{"compound": "Y5Ge3", "space_group": "P63/mcm", "method": "GGA-PBEsol", "N(E) within ~0.4 eV of E_F [states/eV per atom]": 0.643}
{"compound": "SrTeO3", "space_group": "P21/c", "method": "r²SCAN", "static relative permittivity": 9.2}
{"compound": "NdCd(111) (Pm-3m) with a MoTe2(001) (P2_1/m) overlayer", "method": "r2SCAN+rVV10", "ideal work of separation (W_sep) [J m⁻²]": 1.28, "minimum distance across the interface d_min [Å]": 2.97, "CPD [eV]": 2.25}
{"compound": "rhombohedral CuTaF6", "space_group": "R-3, No. 148", "method": "r2SCAN with spin–orbit coupling", "remark": "The undoped crystal's own electrons and holes change the coefficient by 10 μV/K or more up to 10¹⁹ per cm³ at 900 K, and the second set's often at heavier doping and lower temperature too. Those values hang on the gap, and on giving electrons and holes the same relaxation time. r2SCAN usually makes a gap too narrow. HSE06 gives these bands a gap of 2.69 eV; The holes are so heavy that they may hop rather than move in bands, which the calculation assumes", "Seebeck coefficient along a at zero doping and T = 600 K [uV/K]": 147, "Seebeck coefficient along a at zero doping and T = 900 K [uV/K]": 106, "undoped thermopower at 600 K with ∇T along c [uV/K]": 777, "undoped thermopower at 900 K with ∇T along c [uV/K]": 523}